First-principles data

| compound | space group | case | functional | result |
|---|---|---|---|---|
| α-strontium cyanamide | - | N self-interstitial | r2SCAN with HSE06 band edges | ε(0/+) − E_v 1.97 eV; E_c − ε(0/+) 2.87 eV; ε(-/0) − E_v 2.66 eV; E_c − ε(-/0) 2.17 eV; ε(3-/2-) − E_v 4.46 eV; E_c − ε(3-/2-) 0.38 eV |
| tetragonal Pt3Mo | I4/mmm, No. 139 | - | AM05 | DOS near E_F (about ±0.2 eV) 0.763 states/eV per atom; avg. Fermi velocity v_F 4.329 10⁵ m/s |
| cubic VAg3S4 | P-43m, No. 215 | - | r2SCAN+rVV10 | mean Ag Bader volume 22.5 Å3; mean V Bader volume 9.7 Å3; mean S Bader volume 29.8 Å3 |
| monoclinic Sr2GeTe2S2(0 1 0) surface | P21/m, No. 11 | - | r2SCAN+rVV10 | specific surface energy 0.46 J m⁻² |